Calculated properties

[rev-vdW-DF2] Hg2Cd [I4/mmm]: unit cell volume (6 atoms) = 143.0 Å³, volume per atom = 23.83 Å³
[DFT-r2SCAN] In2Ga3P5 [Imm2]: conventional cell volume = 446.5 Å³, number of formula units Z = 2
[DFT-r2SCAN] Na3RhCl6 [P-31c]: unit cell volume = 479.8 Å³, number of formula units Z = 2
[DFT-PBEsol] AlIn3S2Se4 [P1]: volume of the unit cell = 269.4 Å³, number of atoms in the cell = 10, volume per atom = 26.94 Å³
[DFT-PBEsol] Hf3N4 [I-43d]: cell volume (Z = 4) = 425.2 Å³
[PET-OMat-S (machine-learned potential)] LaRh3 [R-3m]: unit cell volume (hexagonal axes, 36 atoms) = 662.6 Å³
[MS2] Ba2STe [R3m]: volume of the conventional unit cell (hexagonal axes, 12 atoms) = 452.8 Å³
[PET-OMat-S (machine-learned potential)] rock-salt ZnTe: cell volume = 193.4 Å³, number of formula units Z = 4, volume per atom = 24.18 Å³
[SevenNet-0+D3(BJ) (machine-learned potential)] BaPbF4 [P4/nmm]: conventional cell volume = 212.0 Å³, number of formula units Z = 2
[DFT-r2SCAN] LaCrC2 [Cc]: unit cell volume = 237.4 Å³, number of formula units Z = 4, volume per atom = 14.84 Å³
[r²SCAN0] hexagonal ErSi2: unit-cell volume = 54.96 Å³, number of formula units Z = 1
[SevenNet-0 (machine-learned potential)] Cs4H4Se3SO16 [P1]: unit-cell volume (28 atoms) = 529.6 Å³, volume per atom = 18.91 Å³